Calculated properties

r2SCAN+U predicts that ZnNiCoF6 (P-31c) has a mean local plus induced spin moment per Ni atom of 2 Bohr magnetons and a mean local plus induced spin moment per Co atom of 3 Bohr magnetons.

r2SCAN+U+rVV10 gives KCuVBr5 (C2/c) a mean local plus induced spin moment per V atom of 2 Bohr magnetons.

r²SCAN predicts that K2LiMnH6 (P-3m1) has a mean local plus induced spin moment per Mn atom of 2 Bohr magnetons.

r²SCAN gives Ti3Ni2IrAl3 (P-62m) a mean local plus induced spin moment per Ti atom of 0.38 Bohr magnetons and a mean local plus induced spin moment per Ni atom of 0.28 Bohr magnetons.